Crystal, Space group, Method, Energy of formation [eV/atom]
Zr3PtN, Cmcm, PET-OMAD-S (machine-learned potential), -1.3